crystal; symmetry; method; bulk modulus under hydrostatic loading [GPa]
VNi6Ge; P4/mmm; DFT-r2SCAN; 224
LaMgB3O7; Cmme; DFT-r2SCAN; 196